Computed values

With DFT-r2SCAN, we obtain for Zr3Pt in Cmcm a unit cell volume (16 atoms) of 341.3 Å³ and a volume per atom of 21.33 Å³.
With DFT-HSE06, we obtain for monoclinic FrAlPo2 in C2/c a unit cell volume (Z = 4) of 737.4 Å³.
With SevenNet-l3i5 (machine-learned potential), we obtain for trigonal CdSn2Te3 (cadmium tin telluride) in P-3m1 a unit cell volume (Z = 1) of 189.1 Å³.
Calculations on YZrSnC in P-3m1 with PET-OMat-S (machine-learned potential) yield a unit cell volume of 161.5 Å³ and a number of atoms in the cell of 8.